DFT results

monoclinic ZrO$_2$, Sb-for-Zr substitution, growth conditions giving the lowest defect formation energy | r2SCAN with HSE06 band edges | formation energy with the Fermi level at midgap 0.45 eV
trigonal Ag$_2$NiO$_3$ in P$\bar{3}$m1 | r2SCAN+U | modulus of rigidity 24.3 GPa | modulus of elasticity in tension 69.3 GPa | transverse contraction ratio 0.43 | ρ$_{calc}$ 7.96 g/cm3 | inverse volume compressibility 159 GPa | universal anisotropy index A^U 3.8
hexagonal BaCuAs in P$\bar{6}$m2, p-type conduction | HSE06 + spin-orbit coupling | Seebeck coefficient at room temperature and a carrier concentration of 1e+18 cm⁻³ 342 μV/K | Seebeck coefficient at room temperature and a carrier concentration of 1e+19 cm⁻³ 170 μV/K | Seebeck coefficient at room temperature and a carrier concentration of 1e+20 cm⁻³ 73 μV/K
melt-quenched amorphous Ga–As–Se (17 at.% Ga, 48 at.% As and 35 at.% Se) | r2SCAN+rVV10 (remark: a learned potential made the glass; the alloy has partly unmixed) | density d 4.71 g/cm3
triclinic BiCrS$_3$ in P$\bar{1}$, Ti-for-Bi substitution, on 1 of 6 sublattice sites | B3PW91 (remark: doubtful: the run may have ended in a false, metastable or unconverged electronic or spin state) | calculated largest energy gap near the Fermi level 0.580 eV | calculated highest occupied to lowest unoccupied eigenvalue gap 0.000 eV
trigonal Ti$_3$B$_4$O$_6$N$_4$ in P312, (2$\bar{1}$$\bar{1}$3) surface plane | r2SCAN | surface formation energy 1.41 J m⁻²
D022 VAl$_3$, ε_[100] = +1.6%, uniaxial | HSE06 (remark: without LO-TO splitting) | highest optical phonon frequency at Γ 392 cm⁻¹
LaSc4In5 in P4/mmm | r2SCAN | unscreened intraband plasma energy 2.84 eV | unscreened plasma energy (minimum over polarisation directions) 1.88 eV | lowest bulk plasmon energy 12.36 eV | −ε$_1$/ε$_2$ at 633 nm 0.12 | total solar absorptance of an opaque surface 41 % | luminous transmittance of a 10 nm thick film 24 %
RbTl2CO3F in P21/m | SevenNet-0 (machine-learned potential) (remark: doubtful: the cell and its end members may not have kept one structure) | energy relative to the composition-weighted average of Tl$_3$CO$_3$F and Rb$_3$CO$_3$F in their P63/m forms -15.77 meV atom⁻¹
NiRh5Zn6 in Immm | r2SCAN | density of states at the Fermi level 0.44 per eV per atom
monoclinic LaAuGa$_4$ in P2$_1$/m | r2SCAN | CIELAB lightness L* 84 | CIELAB a* 0.00 | color parameter b* 3 | colour coordinate C* (CIELAB) 3
CoNb2O6 in C2/m | r2SCAN+U | convex hull distance ΔE$_{hull}$ 51 meV atom⁻¹ | ρ$_{calc}$ 5.46 g/cm3 [lab value: CoNb2O6 (Pbcn): density = 5.56 g/cm³]
TiNbAuGa in Pmmm | r2SCAN | Ti 3d contribution to N(E$_F$) in states per eV per Ti atom 0.81 | Nb 4d contribution to N(E$_F$) in states per eV per Nb atom 0.77 | Au 5d contribution to N(E$_F$) in states per eV per Au atom 0.15 | Ga 4s contribution to N(E$_F$) in states per eV per Ga atom 0.005 | Ga 4p contribution to N(E$_F$) in states per eV per Ga atom 0.21
tetragonal TiWRu$_3$Co$_3$ in P$\bar{4}$m2, under biaxial strain of +2% in the (100) plane | PBEsol | atomic volume 12.7 A^3/atom
Nb2Ir2GaBi in I-42d | r2SCAN shifted to the HSE06 gap | calculated offset of the absorption onset above the band gap 0.43 eV | direct absorption onset at α = 10 μm⁻¹ 1.99 eV | α$_{direct}$ at λ = 589 nm 24 per μm | ideal PCE at 0.5 μm absorber thickness (direct transitions only) 20.8 %
YPdSi2 in Pnma | r2SCAN | B$_0$ 122 GPa
monoclinic Rb$_2$ZnI$_4$ in P2$_1$/m, electrons as charge carriers | r2SCAN + spin-orbit coupling | Seebeck coefficient at room temperature and a carrier concentration of 1e+18 cm⁻³ -413 μV/K | Seebeck coefficient at room temperature and a carrier concentration of 1e+19 cm⁻³ -227 μV/K | Seebeck coefficient at room temperature and a carrier concentration of 1e+20 cm⁻³ -106 μV/K | Seebeck coefficient at room temperature and a carrier concentration of 1e+21 cm⁻³ -16 μV/K
monoclinic PbVO$_2$(PO$_4$) in P2$_1$/c | r2SCAN | electric field gradient V$_{zz}$ at P 2.05 ×10²¹ V/m² | asymmetry parameter of the electric field gradient at P 0.61
monoclinic Cu$_2$CdGeO$_4$ in P2/c | r2SCAN | B$_0$ 143 GPa
double perovskite Sr$_2$InTaO$_6$, temp. 600 K | r2SCAN | phonon thermal conductivity along the a axis 2.3 W/m-K | κ$_{lat}$ (b axis) 2.2 W/m-K | κ$_L$,c 2.4 W/m-K
hexagonal Ba$_3$MoN$_3$ in P6$_3$/m | r2SCAN | ΔH$_f$ -0.91 eV atom⁻¹
tetragonal CaAu$_6$Sn$_2$ in P4/mmm | r2SCAN | Ca 3d contribution to N(E$_F$) in states per eV per Ca atom 0.29 | Au 5d contribution to N(E$_F$) in states per eV per Au atom 0.081 | Sn 5s contribution to N(E$_F$) in states per eV per Sn atom 0.083 | Sn 5p contribution to N(E$_F$) in states per eV per Sn atom 0.35
Ta3VC2 in Pm, on the lattice of Ta3NbC2 | PBEsol | electronic density of states near the Fermi level (within about 0.2 eV) 0.346 states/eV per atom | direction-averaged Drude plasma frequency 2.871 eV | direction-averaged ρλ 24.23 10⁻¹⁶ Ω m²
hexagonal PaCu$_2$Sn in P6$_3$/mmc | r2SCAN | spectral position of the reflectivity minimum 500 nm | reflectance at the dip minimum 44 %
tetragonal BaMn$_2$CmO$_5$ in P4/mmm | HSE06 | calculated VBM–CBM gap 0.00 eV
low quartz (SiO$_2$), Hf-for-Si substitution adjacent to the K interstitial | r2SCAN (remark: the host may rearrange around Hf_Si–K_i(0); the host may rearrange around Hf_Si–K_i(-1)) | metastable (1−/0) acceptor level above the valence band 5.13 eV
rhombohedral Sc$_2$Hf$_2$Co$_3$ in R$\bar{3}$m | r2SCAN | Sc spin moment magnitude (with SOC) 0.22 μB
CuGeON in Pmc21 | r2SCAN | α$_e$ 0.788 | conduction-band polaron binding energy 49 meV | m*$_{pol}$ (electron) 0.61 m_e | hole Fröhlich parameter α$_h$ 1.30 | h⁺ polaron binding energy 84 meV | hole-polaron mass m$_{pol}$ 1.6 m_e
tetragonal ZrNb$_2$Al in P4/mmm | r2SCAN | plasma frequency 4.45 eV | √⟨v_F²⟩ 3.79 ×10⁵ m/s | ρ·λ 10.6 ×10⁻¹⁶ Ω m² | lowest Drude plasma frequency 3.82 eV | largest principal value of ω$_p$ 4.73 eV | product of resistivity and electron mean free path along the most favourable axis 9.97 ×10⁻¹⁶ Ω m²
hexagonal Mg$_{15}$Zr in P$\bar{6}$m2 | r2SCAN | spectral reflectance R(λ) at 450 nm 80 % | spectral reflectance R(λ) at 550 nm 77 % | spectral reflectance R(λ) at 633 nm 80 % | spectral reflectance R(λ) at 650 nm 80 %
monoclinic K$_3$(HF)$_2$(HSO$_4$)(SO$_4$) in C2 | r2SCAN | ω$_{LO}$,max 2913 cm⁻¹
rhombohedral Sr$_2$Ir$_3$Ag in R$\bar{3}$m | vdW-DF-cx | atomic volume 19.5 A^3/atom